Simulation summary

CuBiSCl2 [Cmcm, no. 63], n-type carriers / r²SCAN with spin–orbit coupling (remark: The undoped crystal's own electrons and holes change the coefficient by 10 μV/K or more up to 10¹⁹ per cm³ at 600 K and up to 10²⁰ at 900 K, and the second set's often at heavier doping and lower temperature too. Those values hang on the gap, and on giving electrons and holes the same relaxation time. r2SCAN usually makes a gap too narrow. HSE06 gives these bands a gap of 1.26 eV) / maximum PF/τ at 300 K: 8.8 ×10¹⁰ W/(m K² s) / maximum PF/τ at 600 K: 18 ×10¹⁰ W/(m K² s) / maximum PF/τ at 900 K: 25 ×10¹⁰ W/(m K² s)
GeP3 (germanium triphosphide) [R-3m, no. 166], hole carriers / HSE06 with spin–orbit coupling / maximum PF/τ at 300 K: 0.25 ×10¹⁰ W/(m K² s) / maximum PF/τ at 600 K: 1.1 ×10¹⁰ W/(m K² s) / maximum PF/τ at 900 K: 2.5 ×10¹⁰ W/(m K² s)
CaCl2·2H2O [Pbcn, no. 60], n-type carriers / r²SCAN with spin–orbit coupling / maximum PF/τ at 300 K: 2.8 ×10¹⁰ W/(m K² s) / maximum PF/τ at 600 K: 7.9 ×10¹⁰ W/(m K² s) / maximum PF/τ at 900 K: 14 ×10¹⁰ W/(m K² s)
BaNb2O11As2 [R-3m, no. 166], n-type carriers / HSE06 with spin–orbit coupling / maximum PF/τ at 300 K: 18 ×10¹⁰ W/(m K² s) / maximum PF/τ at 600 K: 43 ×10¹⁰ W/(m K² s) / maximum PF/τ at 900 K: 66 ×10¹⁰ W/(m K² s)